## beta-CdP2 (space group P4_32_12), temp. 600 K
DFT (r2SCAN) results
lattice thermal conductivity (a): 4.1 W/(m K)
lattice thermal conductivity (b): 4.1 W/(m K)
lattice thermal conductivity (c): 3.4 W/(m K)

## orthorhombic Ta2Si (001) surface (space group Pnma), top layer Ta, then Si
DFT (r2SCAN) results
outer atoms move out from slab middle (Ta): -0.38 Å

## tetragonal KN3, -3% strain along [100], no Poisson relaxation
DFT (LDA) results
calculated band gap: 3.87 eV

## NaZr2(AsO4)3 (space group R-3c)
DFT (r2SCAN) results
vibrational free energy (50 K): 72 meV/atom
vibrational free energy (100 K): 70 meV/atom
vibrational free energy (200 K): 60 meV/atom
vibrational free energy (298 K): 42 meV/atom
vibrational free energy (600 K): -48 meV/atom
vibrational free energy (1000 K): -222 meV/atom

## orthorhombic Pd2MnSc3 (space group Pmmm)
DFT (r2SCAN) results
magnetisation: 0.33 T
spin polarisation at Fermi level: -8 %

## orthorhombic RuO2F (space group Pnna), temp. 300 K
DFT (r2SCAN) results
frequency below which heat is carried in 100 nm grains (50%): 71 cm-1
frequency below which heat is carried in 100 nm grains (90%): 232 cm-1

## trigonal TlMgO6I (space group P312), pressure: 8 GPa
DFT (LDA) results
lowest optical phonon at the zone centre (negative if imaginary): 80.27 cm⁻¹

## Ni2Zn3Sn2 (space group P63/mmc)
DFT (r2SCAN) results
mean Bader basin volume (Ni): 14.2 Å³
mean Bader basin volume (Zn): 13.8 Å³
mean Bader basin volume (Sn): 21.2 Å³

## tetragonal PdRuSc2 (space group P4/mmm), using the Sc2RuNi cell parameters
DFT (r2SCAN) results
density of states within about 0.2 eV of the Fermi level: 0.278 states/eV per atom
Drude plasma energy (mean over directions): 4.348 eV
Drude plasma energy (in the basal plane): 3.893 eV
Drude plasma energy (along c): 5.139 eV
resistivity times mean free path, ρλ (mean over directions): 18.96 10⁻¹⁶ Ω m²
resistivity times mean free path, ρλ (in the basal plane): 22.20 10⁻¹⁶ Ω m²

## rhombohedral Cu3Ba2 (space group R-3m)
r²SCAN+rVV10 results
volume: 28.3 Å³/atom

## monoclinic C8H7BrO (space group Cc)
r²SCAN+rVV10 results
electrons per atom (filled shells, C 2p): 2.8
band centre from the valence band top (filled shells, C 2p): -4.42 eV
electrons per atom (filled shells, H 1s): 0.7
band centre from the valence band top (filled shells, H 1s): -4.97 eV
electrons per atom (filled shells, O 2p): 4.6
band centre from the valence band top (filled shells, O 2p): -2.86 eV

## monoclinic Bi3Ca6As (space group P2_1/c)
r²SCAN shifted to the HSE06 gap+SOC results
calculated onset above band gap: 0.27 eV
onset of direct absorption at 10 per μm: 1.54 eV
direct absorption at 589 nm: 29 per μm
efficiency of an ideal solar cell 0.5 μm thick by direct absorption: 21.8 %